When Li incorporated on the Be sublattice (LiBe) in Al₂BeSiN₄ (space group I-42m, tetragonal) (in the growth that favours it most) is calculated with r2SCAN with HSE06 band edges (remark: further charges may be stable), the formation energy with Fermi level in mid gap is 1.12 eV.
We ran r2SCAN+D3(BJ)-ATM on PdIr₂Y₃ (space group P4/mmm, tetragonal) and found that its calculated band gap is 0.00 eV.